Calculated properties

1. Fe-Co-Tl compound Fe$_{4}$CoTl$_{5}$ (P4/mmm, #123): PBEsol+DMFT largest lasting moment of a d shell in the paramagnet 2.112 μB, largest instantaneous moment of a d shell 2.453 μB